{"compound": "Ba₂CaMgAl₂F₁₄", "space_group": "#15", "method": "r²SCAN", "electron mass (at 2° from the normal to the ab plane) [m_e]": 0.49, "electron mass (along b) [m_e]": 0.53, "electron mass (at 2° from a) [m_e]": 0.56}
{"compound": "(111) PaPt₅ surface", "space_group": "#216", "system": "top layer 3 Pt, then Pt", "method": "r²SCAN", "work function [eV]": 5.27}
{"compound": "Mn₂AuGe₂", "space_group": "#51", "method": "r²SCAN", "magnetic moment [μB per atom]": 0.63}
{"compound": "Lu₃Ru₂Zn₄", "space_group": "#12", "method": "optB88-vdW", "density of states within about 0.2 eV of the Fermi level [states/eV per atom]": 0.513}
{"compound": "Ba3Te2F2", "space_group": "C2/m", "method": "r2SCAN+rVV10", "shear modulus [GPa]": 17.2, "Young's modulus [GPa]": 45.0, "Poisson ratio": 0.31, "density [g/cm³]": 5.38, "hydrostatic bulk modulus [GPa]": 38.1, "universal anisotropy index": 1.7}
{"compound": "Pd₃B", "space_group": "#12", "method": "r²SCAN", "density [g/cm³]": 10.29, "energy above competing phases [meV/atom]": 20, "cohesive energy [eV/atom]": 4.86, "states at Fermi level [per eV per atom]": 0.34, "observed": "Pd3B (Pnma): density = 10.925 g/cm³ (X-ray)"}
{"compound": "Ba₂PdAu₃In₄", "space_group": "#115", "method": "r²SCAN", "absorption of a small sphere in water (400 to 700 nm) [μm²/μm³]": 28, "absorption of a small sphere in water (700 to 1350 nm) [μm²/μm³]": 4.7}
{"compound": "Zr(PO₄)F", "space_group": "#15", "system": "T = 300 K", "method": "r²SCAN", "lattice thermal conductivity (a) [W/(m K)]": 6.8, "lattice thermal conductivity (b) [W/(m K)]": 1.8, "lattice thermal conductivity (c) [W/(m K)]": 6.5}